Cd1 Mg2 S4 Zn1 (Cm, monoclinic) by PET-OMat-S (machine-learned potential) → volume of the unit cell 369.3 Å³, number of formula units Z 2
Ga2AsSb (Cm) by PBEsol → volume of the unit cell 164.9 Å³, number of formula units Z 2, volume per atom 20.61 Å³
AlCo3 (Pm-3m) by PBE → volume of the unit cell 46.01 Å³, number of formula units Z 1
Ga1 In1 S2 (P6_3mc, hexagonal) by PET-OMat-S+D3(BJ) (machine-learned potential) → volume of the unit cell 190.7 Å³, number of formula units Z 2
ScAuV2O7 (C2) by HSE06 → volume of the unit cell (Z = 2) 305.9 Å³
Li2 Mn2 Te8 Y3 (P-3m1, trigonal) by PBE → volume of the unit cell (15 atoms) 465.9 Å³
Cd1 Hg3 Mg1 Se5 (C222, orthorhombic) by PBEsol → volume of the unit cell 1130 Å³, number of formula units Z 4
beta-cobalt metal by r2SCAN → volume of the unit cell 43.41 Å³, number of atoms in the cell 4
Bi4 Ca3 Zn2 (C2/m, monoclinic) by r2SCAN+rVV10 → volume of the unit cell (18 atoms) 502.9 Å³, volume per atom 27.94 Å³
PbFCl-type barium fluoride iodide by r2SCAN → volume of the unit cell (6 atoms) 176.2 Å³, volume per atom 29.36 Å³
B6 Lu2 Y1 (R-3m, rhombohedral) by PET-OMAD-S (machine-learned potential) → volume of the unit cell (hexagonal axes, Z = 3) 301.2 Å³
chalcopyrite zinc germanium diarsenide by HSE06 → volume of the unit cell 364.3 Å³, number of formula units Z 4, volume per atom 22.77 Å³
Pt7 Ti1 (I4/mmm, tetragonal) by MACE-MPA-0 (machine-learned potential) → volume of the unit cell 247.2 Å³, number of atoms in the cell 16
Pt2 Sr1 Zn2 (I4/mmm, tetragonal) by r2SCAN → volume of the unit cell (Z = 2) 191.6 Å³
BeHgSn2As4 (I-4) by PET-MAD-S 1.6 (machine-learned potential) → volume of the unit cell 403.2 Å³, number of formula units Z 2
Bi1 In1 Sb6 Te12 (Pm, monoclinic) by PBE+D3 → volume of the unit cell 662.0 Å³, number of atoms in the cell 20
Ga2Al2B2Sb3P3 (C2) by LDA → volume of the unit cell 483.8 Å³, number of formula units Z 2
Al1 As1 Ga3 P3 (R3m, rhombohedral) by PET-OMat-S (machine-learned potential) → volume of the unit cell (hexagonal axes) 517.0 Å³, number of formula units Z 3
Ba3Zn2As4 (C2/m) by PBE → volume of the unit cell 516.8 Å³, number of formula units Z 2
Ba2 O8 V2 Zn1 (P2_1/c, monoclinic) by vdW-DF2 → volume of the unit cell (52 atoms) 850.2 Å³
La1 O9 Sb3 (Cmcm, orthorhombic) by r2SCAN → volume of the unit cell 689.0 Å³, number of formula units Z 4, volume per atom 13.25 Å³
Al2 S2 Se3 (Cm, monoclinic) by rev-vdW-DF2 → volume of the unit cell 326.3 Å³, number of atoms in the cell 14
Pt1 Se2 Te2 Zr1 (Cm, monoclinic) by r2SCAN+D3(BJ) → volume of the unit cell (12 atoms) 308.3 Å³
ZrVRuSi2 (I-4m2) by SevenNet-0 (machine-learned potential) → volume of the unit cell (10 atoms) 153.3 Å³
Co1 La1 Si1 (P4/nmm, tetragonal) by r2SCAN → volume of the unit cell (Z = 2) 121.3 Å³, volume per atom 20.22 Å³
MnSe (manganese(II) selenide) (I-4m2, tetragonal) by SevenNet-0 (machine-learned potential) (remark: doubtful) → volume of the unit cell (4 atoms) 105.5 Å³
Ge2 Hf2 O10 Zr1 (R3m, rhombohedral) by r2SCAN → volume of the unit cell (hexagonal axes, 45 atoms) 453.5 Å³
Au4 Nb1 (I4/m, tetragonal) by SevenNet-l3i5 (machine-learned potential) → volume of the unit cell 179.1 Å³, number of atoms in the cell 10
Al1 Ru1 Y1 (P-62m, hexagonal) by WC → volume of the unit cell (9 atoms) 166.4 Å³, volume per atom 18.49 Å³
CdS2O7 (cadmium pyrosulfate) (P1, triclinic) by r2SCAN → volume of the unit cell (20 atoms) 290.2 Å³
Al1 O4 W1 (I4_1/a, tetragonal) by PBEsol → volume of the unit cell (Z = 8) 487.3 Å³, volume per atom 10.15 Å³
BaPtO2 (R-3m) by PBE → volume of the unit cell (hexagonal axes) 287.3 Å³, number of atoms in the cell 12